Simulation summary

crystal; space group; case; theory; remark; E_form [eV per atom]
AgHgS; Ima2, #46; -; MACE-MPA-0+D3(BJ) (machine-learned potential); -; -0.01
Ca2Pd2Al4SiGe; Amm2; -; LAK; -; -0.62
Al4BAs3Sb2; R3m; -; HSE06; doubtful: it includes the strain energy of another functional's geometry; -0.16
SnTiSe4; P-42c, #112; -; vdW-DF2; doubtful: it includes the strain energy of another functional's geometry; -0.58
HfSnTe4; P3m1, #156; SL with (m, n) = (2, 2); r2SCAN; -; -0.56
NaIF4; I4/mcm; -; r2SCAN; -; -1.96
MgHf2Ni9; P4/mmm, #123; -; r2SCAN; -; -0.34
Tl2SrPaBr8; P2/m, #10; -; r²SCAN+rVV10; -; -1.57
ScFeO3; R-3c; -; PBEsol; doubtful; -2.33
TbNiSn; Pnma, #62; -; r2SCAN; -; -0.71
CaPbCdO2Br2; Cm; -; r2SCAN; -; -1.82
OsSbAs; Pmn21, #31; -; r²SCAN+rVV10; -; -0.16
BiCrF5; C2/c, #15; -; r²SCAN+U; -; -2.60
ZrTaPd4; Cmmm; -; r2SCAN; -; -0.63
Fe2Al9; P21/c, #14; -; r2SCAN; -; -0.14
BaNi(CO3)2; R-3, #148; -; r²SCAN+U; -; -1.99
Ga2Al2As3P; R3m; -; HSE06; doubtful: it includes the strain energy of another functional's geometry; -0.56
NiSO4·H2O; C2/c, #15; -; HSEsol; -; -1.47
skutterudite EuFe4Sb12; -; -; r2SCAN; -; -0.11
Cs2PrTe2I; P-3m1; -; r2SCAN; -; -1.69
Ni5Au; P4/mmm, #123; -; OFR2; -; 0.09
SrAu2Ga; R-3m; -; HSE06; -; -0.57
AgPd2(PO4)2; Fddd, #70; -; r2SCAN; -; -1.47
InTaO3; C2/m, #12; -; PBEsol; -; -2.23